First-principles data

compound	symmetry	lab value	theory	calculated band gap by G0W0 [eV]
Nb1 O5 V1	Pnma, No. 62	-	G0W0@r2SCAN	4.06
α-AgSbS2	C2/c, No. 15	band gap = 1.7 eV (miargyrite)	G0W0@r2SCAN	2.03